Calculations on hydrogen at an interstitial site in NaZnPO₄ (sodium zinc orthophosphate) (P2₁/c) with r²SCAN with HSE06 band edges yield a (+1/-1) thermodynamic transition level above the valence band edge of 4.08 eV and a (+1/-1) thermodynamic transition level below the conduction band edge of 1.79 eV.
With HSE06, we obtain for fluorine incorporated on the oxygen sublattice in RbHSO₄ (rubidium hydrogen sulphate) (Pc) (site 2a at 0.84 0.49 0.94) a (+1/-1) thermodynamic transition level above the valence band edge of 3.65 eV and a (+1/-1) thermodynamic transition level below the conduction band edge of 3.72 eV.
Calculations on Cs₂SnBrCl₃I₂ (Cm) with r2SCAN (remark: doubtful) yield a harmonic average of the effective mass of holes over crystal directions of 1.002 m₀.
With MS1, we obtain for BiPTe₂S (P2/m) (remark: doubtful: the gap is so narrow that the bands may be inverted) an electron band mass of 0.10 m₀.
Calculations on Cs2NaAlBi2 (Ibam) with r²SCAN+rVV10 yield a principal component of the electric field gradient at the bismuth site of -34.4 ×10²¹ V/m², an asymmetry parameter η of the Bi EFG tensor of 0.20, a magnitude of CQ(Bi) of 351 MHz and a highest nuclear quadrupole resonance frequency of bismuth of 58.3 MHz.
Calculations on TbCu₃Fe₄O₁₂ (Im3̄) with r²SCAN+U yield a nearest-neighbour Cu–O distance of 1.86 angstrom, a nearest-neighbour Fe–O distance of 1.99 angstrom and a nearest-neighbour Tb–O distance of 2.58 angstrom.
With PBEsol, we obtain for Mn₂FeGa (F4̄3m) (-3% biaxial strain in the (001) plane, other dimensions held) (remark: doubtful) a lowest q = 0 optical phonon frequency ν_opt (minus sign if imaginary) of 210.6 cm-1.
With r²SCAN+U, we obtain for C-type chromium(III) metaphosphate an effective valence band density of states (300 K) of 3.8e+20 per cm³, a spacing between the uppermost valence band and the next one of like spin of 0.01 eV and an energy separation between the spin-up and spin-down valence-band maxima of 1.00 eV.